Simulation summary

crystal, method, work of separation [J/m^2], work of adhesion (capped at twice the metal surface energy) [J/m^2], wetting angle θ [degrees], interface distance d_int [Å]
TaC(110) covered by Cr(110), r2SCAN+rVV10, 4.60, 4.60, 62.1, 1.80